{"formula": "thallous carbonate (Tl₂CO₃)", "sg": "C2/m", "xc": "r2SCAN+rVV10", "Tl-projected mean phonon frequency [cm^-1]": 55, "C-projected mean phonon frequency [cm^-1]": 962, "O-projected mean phonon frequency [cm^-1]": 448}
{"formula": "double perovskite La₂NiTiO₆", "xc": "r2SCAN+U", "elastic modulus c44 [GPa]": 93.1, "elastic modulus c55 [GPa]": 88.1, "elastic modulus c66 [GPa]": 80.9, "elastic modulus c15 [GPa]": 0.2, "elastic modulus c25 [GPa]": -3.7, "elastic modulus c35 [GPa]": 3.8}
{"formula": "wolframite-type gallium tantalate", "xc": "DFT-r2SCAN", "elastic modulus c11 [GPa]": 335, "elastic modulus c12 [GPa]": 178, "elastic modulus c13 [GPa]": 175, "elastic modulus c22 [GPa]": 340, "elastic modulus c23 [GPa]": 138, "elastic modulus c33 [GPa]": 382}
{"formula": "CdP₂H", "sg": "P2₁/c", "xc": "DFT-r2SCAN", "calculated band gap Eg [eV]": 1.14}
{"formula": "calcium palladium silicide (Ca₂Pd₁₂Si₇)", "sg": "P-3", "xc": "DFT-r2SCAN", "V/N [Å3/atom]": 15.6}
{"formula": "Li₂CdSiTe₃Se", "sg": "Cm", "xc": "DFT-PBEsol", "remark": "doubtful", "static εr": 9.8}
{"formula": "SrMgGa₄ intermetallic", "sg": "P6/mmm", "xc": "DFT-r2SCAN", "bulk modulus [GPa]": 50}
{"formula": "Sr₂ScSbO₆", "sg": "P2₁/c", "case": "T = 600 K", "xc": "DFT-r2SCAN", "median mean free path Λ of thermal energy carriers [nm]": 6.8, "v_median of heat-carrying phonons [km s⁻¹]": 3.0, "median τ of heat-carrying phonons [ps]": 2.1}
{"formula": "Hg₅Se₂Te₃", "sg": "R3m", "case": "+1.5% [1-100] uniaxial strain", "xc": "DFT-HSE06", "strain energy [meV per atom]": 1.007, "uniaxial normal stress (compression negative) [GPa]": 0.668}
{"formula": "zirconium triselenide (ZrSe₃)", "sg": "P2₁/m", "case": "+1.6% [001] uniaxial strain", "xc": "rev-vdW-DF2", "strain energy [meV per atom]": 0.629, "uniaxial normal stress (compression negative) [GPa]": 0.574}
{"formula": "zinc tin selenide (Zn₄SnSe₅)", "sg": "I4/mmm", "xc": "DFT-HSE06", "calculated band gap Eg [eV]": 0.00}
{"formula": "La₅Pd₂Al₃ intermetallic", "sg": "Cmcm", "xc": "DFT-r2SCAN", "unscreened plasma frequency ωp from the r²SCAN functional [eV]": 1.77, "r2SCAN square-wire resistivity ρ (w = 8 nm, T = 300 K) [μΩ cm]": 234.5, "Ziman resistivity ρe-ph at T = 77 K (r²SCAN) [μΩ cm]": 52.73, "Drude transport lifetime τtr at T = 300 K [fs]": 6.2, "temperature coefficient of the phonon-limited resistivity at 300 K in r2SCAN [% per K]": 0.346, "maximum-to-minimum directional resistivity ratio from the r²SCAN functional": 1.51}
{"formula": "Rb₂GeTeSe₂", "sg": "C2/m", "xc": "DFT-HSE06", "calculated band gap Eg [eV]": 1.92}
{"formula": "tristrontium aluminate (Sr₃Al₂O₆)", "sg": "I4/mmm", "xc": "DFT-r2SCAN", "lattice thermal conductivity along the a axis at 300 K from the Boltzmann transport equation with r2SCAN [W/m-K]": 10.19, "r2SCAN lattice thermal conductivity κL in the b direction at 300 K from the phonon Boltzmann equation [W/m-K]": 10.19, "lattice thermal conductivity along the c axis at 300 K (BTE, r2SCAN) [W/m-K]": 6.32, "phonon MFP at 50% of cumulative κL at 300 K from the Boltzmann transport equation with r2SCAN [nm]": 19.8, "r2SCAN-BTE orientationally averaged lattice thermal conductivity at 300 K in the isotopically pure limit [W/m-K]": 8.93, "proportion of heat-carrying phonon scattering due to four-phonon interactions in an r2SCAN BTE calculation at 300 K [%]": 4.6}
{"formula": "Y₂Cu₃Zn₄ intermetallic", "sg": "Fmmm", "xc": "DFT-r2SCAN", "energy width ΔE of the hyperbolic window [eV]": 0.00, "⟨ε2^inter⟩ (800–2500 nm)": 51}
{"formula": "La3Bi5O12", "sg": "I-43m", "xc": "DFT-HSE06", "calculated smallest direct gap [eV]": 3.91, "calculated band gap including spin-orbit coupling [eV]": 3.83, "calculated smallest same-k valence-to-conduction gap with SOC [eV]": 3.83}
{"formula": "C₁₈H₁₂FNO₃", "sg": "P-1", "xc": "r2SCAN+rVV10", "formation energy per atom [eV/atom]": -0.18}
{"formula": "Pd (111) covered by Pt (111), fit 2", "xc": "r2SCAN+rVV10", "interface separation energy [J/m2]": 3.67, "minimum distance across the interface d_min [Å]": 2.55, "contact potential difference (CPD) [eV]": 0.552}
{"formula": "smithsonite (zinc carbonate)", "xc": "DFT-r2SCAN", "second-order elastic constant C33 [GPa]": 165, "second-order elastic constant C44 [GPa]": 45.1, "second-order elastic constant C66 [GPa]": 74.0}
{"formula": "BaNiCuP2", "sg": "I-4m2", "xc": "DFT-r2SCAN", "elastic modulus c11 [GPa]": 154, "elastic modulus c12 [GPa]": 15.1, "elastic modulus c13 [GPa]": 58.8, "elastic modulus c33 [GPa]": 97.1, "elastic modulus c44 [GPa]": 48.5, "elastic modulus c66 [GPa]": 27.5}
{"formula": "lithium iron chloride (LiFeCl₆)", "sg": "P-1", "case": "lattice fixed to that of LiRuCl₆", "xc": "DFT-r2SCAN", "Γ-point frequency of the computational cell's topmost phonon branch [cm^-1]": 336.0, "highest spin moment of any atom [μB]": 2.727}
{"formula": "LaMg2Sn2", "sg": "P4/mmm", "xc": "DFT-r2SCAN", "energy width ΔE of the hyperbolic window [eV]": 0.00, "⟨ε2^inter⟩ (800–2500 nm)": 28}
{"formula": "Zr3AlS", "sg": "Cmcm", "xc": "r2SCAN+SOC", "calculated band gap Eg [eV]": 0.00}
{"formula": "cadmium germanium nitride (CdGeN₂)", "sg": "Pna2₁", "case": "H interstitial (Hᵢ)", "xc": "r2SCAN with HSE06 band edges", "E(+1/0) - E_VBM [eV]": 2.25, "E_CBM - E(+1/0) [eV]": 0.02}